Calculated properties

With r²SCAN, we obtain for CuF6Sn (P-1) a vibrational free energy (50 K) of 52 meV/atom, a vibrational free energy (100 K) of 49 meV/atom, a vibrational free energy (200 K) of 37 meV/atom, a vibrational free energy (298 K) of 15 meV/atom, a vibrational free energy (600 K) of -90 meV/atom and a vibrational free energy (1000 K) of -286 meV/atom.

Calculations on I6O18TiTl2 (R-3) with r²SCAN yield a vibrational free energy (50 K) of 59 meV/atom, a vibrational free energy (100 K) of 55 meV/atom, a vibrational free energy (200 K) of 40 meV/atom, a vibrational free energy (298 K) of 16 meV/atom, a vibrational free energy (600 K) of -93 meV/atom and a vibrational free energy (1000 K) of -293 meV/atom.

With r²SCAN+U, we obtain for 6H-perovskite Ba3Ir2NiO9 a vibrational free energy (50 K) of 52 meV/atom, a vibrational free energy (100 K) of 50 meV/atom, a vibrational free energy (200 K) of 36 meV/atom, a vibrational free energy (298 K) of 14 meV/atom, a vibrational free energy (600 K) of -93 meV/atom and a vibrational free energy (1000 K) of -291 meV/atom.

With r²SCAN, we obtain for Ba2BiO6Sc (Fm-3m) a vibrational free energy (50 K) of 51 meV/atom, a vibrational free energy (100 K) of 49 meV/atom, a vibrational free energy (200 K) of 35 meV/atom, a vibrational free energy (298 K) of 13 meV/atom, a vibrational free energy (600 K) of -94 meV/atom and a vibrational free energy (1000 K) of -293 meV/atom.

With r²SCAN+rVV10, we obtain for AuInSe2 (I-42m) a vibrational free energy (50 K) of 21 meV/atom, a vibrational free energy (100 K) of 13 meV/atom, a vibrational free energy (200 K) of -16 meV/atom, a vibrational free energy (298 K) of -56 meV/atom, a vibrational free energy (600 K) of -224 meV/atom and a vibrational free energy (1000 K) of -506 meV/atom.

Calculations on CsCd4As3 (P4/mmm) with r²SCAN+rVV10 yield a vibrational free energy (50 K) of 17 meV/atom, a vibrational free energy (100 K) of 9 meV/atom, a vibrational free energy (200 K) of -23 meV/atom, a vibrational free energy (298 K) of -66 meV/atom, a vibrational free energy (600 K) of -242 meV/atom and a vibrational free energy (1000 K) of -536 meV/atom.

Calculations on melilite-type Be2O7SiY2 with r²SCAN yield a vibrational free energy (50 K) of 90 meV/atom, a vibrational free energy (100 K) of 90 meV/atom, a vibrational free energy (200 K) of 84 meV/atom, a vibrational free energy (298 K) of 73 meV/atom, a vibrational free energy (600 K) of 6 meV/atom and a vibrational free energy (1000 K) of -133 meV/atom.

Calculations on Na2O5Si2 (P2_1/c) with r²SCAN yield a vibrational free energy (50 K) of 85 meV/atom, a vibrational free energy (100 K) of 84 meV/atom, a vibrational free energy (200 K) of 76 meV/atom, a vibrational free energy (298 K) of 61 meV/atom, a vibrational free energy (600 K) of -16 meV/atom and a vibrational free energy (1000 K) of -170 meV/atom.

Calculations on isoferroplatinum (FePt3) with r²SCAN yield a vibrational free energy (50 K) of 24 meV/atom, a vibrational free energy (100 K) of 20 meV/atom, a vibrational free energy (200 K) of -3 meV/atom, a vibrational free energy (298 K) of -37 meV/atom, a vibrational free energy (600 K) of -185 meV/atom and a vibrational free energy (1000 K) of -441 meV/atom.

Calculations on Co2MgS4 (Fd-3m) with r²SCAN yield a vibrational free energy (50 K) of 52 meV/atom, a vibrational free energy (100 K) of 50 meV/atom, a vibrational free energy (200 K) of 41 meV/atom, a vibrational free energy (298 K) of 23 meV/atom, a vibrational free energy (600 K) of -71 meV/atom and a vibrational free energy (1000 K) of -254 meV/atom.

Calculations on Li3O4Ru (P2/c) with r²SCAN yield a vibrational free energy (50 K) of 70 meV/atom, a vibrational free energy (100 K) of 69 meV/atom, a vibrational free energy (200 K) of 63 meV/atom, a vibrational free energy (298 K) of 50 meV/atom, a vibrational free energy (600 K) of -26 meV/atom and a vibrational free energy (1000 K) of -181 meV/atom.

Calculations on AsOYZn (R-3m) with r²SCAN yield a vibrational free energy (50 K) of 39 meV/atom, a vibrational free energy (100 K) of 36 meV/atom, a vibrational free energy (200 K) of 21 meV/atom, a vibrational free energy (298 K) of -5 meV/atom, a vibrational free energy (600 K) of -125 meV/atom and a vibrational free energy (1000 K) of -343 meV/atom.

With r²SCAN, we obtain for Ba3O9Pt2Zr (P6_3/mmc) a vibrational free energy (50 K) of 57 meV/atom, a vibrational free energy (100 K) of 54 meV/atom, a vibrational free energy (200 K) of 41 meV/atom, a vibrational free energy (298 K) of 20 meV/atom, a vibrational free energy (600 K) of -83 meV/atom and a vibrational free energy (1000 K) of -275 meV/atom.

With r²SCAN, we obtain for O6S2Sn (P2_1/c) a vibrational free energy (50 K) of 81 meV/atom, a vibrational free energy (100 K) of 79 meV/atom, a vibrational free energy (200 K) of 69 meV/atom, a vibrational free energy (298 K) of 53 meV/atom, a vibrational free energy (600 K) of -31 meV/atom and a vibrational free energy (1000 K) of -195 meV/atom.

Calculations on BBaBiO4 (Pnma) with r²SCAN yield a vibrational free energy (50 K) of 75 meV/atom, a vibrational free energy (100 K) of 72 meV/atom, a vibrational free energy (200 K) of 58 meV/atom, a vibrational free energy (298 K) of 37 meV/atom, a vibrational free energy (600 K) of -62 meV/atom and a vibrational free energy (1000 K) of -247 meV/atom.

Calculations on NdPd3S4 (Pm-3n) with r²SCAN yield a vibrational free energy (50 K) of 36 meV/atom, a vibrational free energy (100 K) of 32 meV/atom, a vibrational free energy (200 K) of 14 meV/atom, a vibrational free energy (298 K) of -14 meV/atom, a vibrational free energy (600 K) of -142 meV/atom and a vibrational free energy (1000 K) of -371 meV/atom.

With r²SCAN+rVV10, we obtain for Cl6NaRb2Rh (P-3m1) a vibrational free energy (50 K) of 28 meV/atom, a vibrational free energy (100 K) of 23 meV/atom, a vibrational free energy (200 K) of 0.0 meV/atom, a vibrational free energy (298 K) of -33 meV/atom, a vibrational free energy (600 K) of -180 meV/atom and a vibrational free energy (1000 K) of -433 meV/atom.

With r²SCAN, we obtain for scheelite-type AsO4Y a vibrational free energy (50 K) of 75 meV/atom, a vibrational free energy (100 K) of 74 meV/atom, a vibrational free energy (200 K) of 67 meV/atom, a vibrational free energy (298 K) of 52 meV/atom, a vibrational free energy (600 K) of -26 meV/atom and a vibrational free energy (1000 K) of -184 meV/atom.

With r²SCAN+rVV10, we obtain for NaPSr (P-62m) a vibrational free energy (50 K) of 30 meV/atom, a vibrational free energy (100 K) of 26 meV/atom, a vibrational free energy (200 K) of 7 meV/atom, a vibrational free energy (298 K) of -23 meV/atom, a vibrational free energy (600 K) of -157 meV/atom and a vibrational free energy (1000 K) of -395 meV/atom.

Calculations on O6Sc3Y (Ia-3) with r²SCAN yield a vibrational free energy (50 K) of 67 meV/atom, a vibrational free energy (100 K) of 66 meV/atom, a vibrational free energy (200 K) of 59 meV/atom, a vibrational free energy (298 K) of 45 meV/atom, a vibrational free energy (600 K) of -34 meV/atom and a vibrational free energy (1000 K) of -195 meV/atom.

Calculations on Cu3Au-type Ir3Ta with r²SCAN yield a vibrational free energy (50 K) of 27 meV/atom, a vibrational free energy (100 K) of 23 meV/atom, a vibrational free energy (200 K) of 4 meV/atom, a vibrational free energy (298 K) of -27 meV/atom, a vibrational free energy (600 K) of -165 meV/atom and a vibrational free energy (1000 K) of -409 meV/atom.

Calculations on GdMo4Na5O16 (I4_1/a) with r²SCAN yield a vibrational free energy (50 K) of 65 meV/atom, a vibrational free energy (100 K) of 63 meV/atom, a vibrational free energy (200 K) of 51 meV/atom, a vibrational free energy (298 K) of 32 meV/atom, a vibrational free energy (600 K) of -64 meV/atom and a vibrational free energy (1000 K) of -247 meV/atom.

With r²SCAN, we obtain for Fe2Ta (P6_3/mmc) a vibrational free energy (50 K) of 36 meV/atom, a vibrational free energy (100 K) of 33 meV/atom, a vibrational free energy (200 K) of 17 meV/atom, a vibrational free energy (298 K) of -9 meV/atom, a vibrational free energy (600 K) of -131 meV/atom and a vibrational free energy (1000 K) of -353 meV/atom.

With r²SCAN, we obtain for Sr3ZnPtO6 (R-3c) a vibrational free energy (50 K) of 53 meV/atom, a vibrational free energy (100 K) of 51 meV/atom, a vibrational free energy (200 K) of 38 meV/atom, a vibrational free energy (298 K) of 18 meV/atom, a vibrational free energy (600 K) of -85 meV/atom and a vibrational free energy (1000 K) of -279 meV/atom.